First-principles data

Within r²SCAN, Cs2SeF6 (P-3m1) is found to have a principal EFG component V<sub>zz</sub> at the F site of 13.1 ×10²¹ V/m² and a quadrupole asymmetry parameter for fluorine of 0.05.

Within r²SCAN and r²SCAN+rVV10, MgAl<sub>2</sub>Te<sub>2</sub>Se<sub>2</sub> (C2, #5) (remark: signs depend on the cell's orientation) is found to have a linear electro-optic coefficient r<sub>41</sub> of -0.34 pm/V and a linear electro-optic coefficient r<sub>63</sub> of -0.26 pm/V.

Within r²SCAN, half-Heusler LiAlGe is found to have a conduction-band effective mass of 0.26 m₀.

ScHf<sub>5</sub>Rh<sub>6</sub> (Cmmm, #65) was studied in r²SCAN, where its CIELAB lightness equals 66, its CIELAB red-green coordinate a* equals 15, its b* equals 7 and its chroma in the CIE L*a*b* colour space equals 16.

barium molybdate(VI) (BaMoO<sub>4</sub>) (I4<sub>1</sub>/a, #88) (pressurized to 16 GPa) was studied in GGA-PBEsol, where its conduction-band effective mass equals 1.86 m₀.

MgGa2SiN4 (I-42m) was studied in r²SCAN, where its optical permittivity ε<sub>opt</sub> equals 4.78, its ε<sub>ionic</sub> equals 4.24, its refractive index (RI) equals 2.19, its optical birefringence equals 0.016, its reflectance R (hν < E<sub>g</sub>) equals 0.139 and its electronic polarizability equals 11.7 Å³ per formula unit.

B8 aluminum monophosphide (calculated at 600 K) was studied in r²SCAN, where its frequency at which the normalised accumulated lattice thermal conductivity for 100 nm crystallites reaches 50% equals 165 1/cm and its frequency at which the normalised accumulated lattice thermal conductivity for 100 nm crystallites reaches 90% equals 290 1/cm.

Within GGA-PBEsol, the Ti<sub>2</sub>GaAl<sub>4</sub>Si (110) surface (Cmmm, #65) is found to have a surface energy per unit area of 1.6 J/m2.